Simulation summary

According to r2SCAN+D3(BJ)-ATM, ScGa4N5 (I4/m) has a cell volume (20 atoms) of 195.4 Å³.

At the r²SCAN level, tetragonal KNb<sub>4</sub>O<sub>5</sub>F (P4/mmm, no. 123) shows a unit cell volume (11 atoms) of 145.2 Å³.

At the GFN1-xTB (tight binding) level, orthorhombic ordered Si<sub>0.5</sub>Ge<sub>0.5</sub> (Imm2, no. 44) shows a conventional cell volume (12 atoms) of 277.8 Å³.

At the MACE-MPA-0 (machine-learned potential) level, K2NiF4-type Ba2RuO4 (I4/mmm) shows a cell volume V (Z = 2) of 222.7 Å³ and a volume per atom of 15.91 Å³.

According to r²SCAN, cubic silicon(IV) oxide (I-43m, no. 217) has a conventional cell volume of 675.0 Å³ and a number of atoms in the cell of 36.

At the r²SCAN level, orthorhombic dipotassium triselenide (Cmc2<sub>1</sub>, no. 36) shows a conventional cell volume of 619.0 Å³ and a number of formula units Z of 4.

At the rMS-RPBEl level, CaCuO2 (P4/mmm) shows a cell volume of 48.88 Å³ and a number of formula units Z of 1.

According to r²SCAN, monoclinic TiWO<sub>4</sub> (C2/m, no. 12) has a volume of the unit cell of 296.2 Å³, a number of atoms in the cell of 24 and a volume per atom of 12.34 Å³.

At the r2SCAN+D3(BJ) level, 1T-TiSe2 (P-3m1) shows a volume of the unit cell of 65.36 Å³ and a number of formula units Z of 1.

At the GGA-PBE level, rutile (titanium(IV) oxide) shows a volume of the conventional unit cell (Z = 2) of 64.00 Å³ and a volume per atom of 10.67 Å³.

At the r2SCAN+U level, Ba4ZnTiOs2O12 (R-3m) shows a unit cell volume (hexagonal axes) of 786.0 Å³ and a number of formula units Z of 3.

According to PBEsol+D3(BJ), cubic KNa<sub>2</sub>GaH<sub>6</sub> (Fm-3m, no. 225) has a cell volume of 543.5 Å³ and a number of formula units Z of 4.